DFT results

crystal	space group	system	method	remark	highest Γ-point phonon frequency [1/cm]
VMnIrNi	Pmmm	-1% uniaxial strain along [100]	MACE-MPA-0 (machine-learned potential)	without LO-TO splitting	256
monoclinic ordered AlP0.5As0.5	#12	-	r2SCAN meta-GGA	without LO-TO splitting	460
chalcopyrite cadmium tin diarsenide	#122	uniaxial strain ∥ [110]: +3%	SG4	without LO-TO splitting	222
Na2Hf(OH)6	R-3	-	r²SCAN+rVV10	has imaginary modes; without LO-TO splitting	3776
monoclinic PbSn2Cl6	#14	-	r²SCAN+rVV10	has imaginary modes; without LO-TO splitting	252
orthorhombic Cs2KCoCl6	#71	-	r²SCAN+U+rVV10	without LO-TO splitting	299
Prussian blue analogue CsMnCr(CN)6	-	-	r2SCAN meta-GGA	has imaginary modes; without LO-TO splitting	2202
PbZn3Se4	P-43m	on the lattice of PbZn3S4	optB88-vdW	doubtful: the pseudopotential, basis or grid may have caused an error; without LO-TO splitting	266